Computed values

Task: estimate the r2SCAN, harmonic result for Zn3PdHo4 (space group P4/mmm).
Answer: maximum phonon frequency (r2SCAN) 150 cm-1, min. cell-doubling phonon freq. (r2SCAN, imaginary as negative) 23 cm-1, upper-to-lower edge frequency ratio of the lowest phonon band gap (r2SCAN, 1 if no gap) 1, RMS displacement of Zn along one axis at 0 K (r2SCAN) 0.0507 Å, r2SCAN Zn-projected mean phonon frequency ⟨ω⟩ 113 cm-1 and Zn-sublattice mean force constant at the r2SCAN level 53 N/m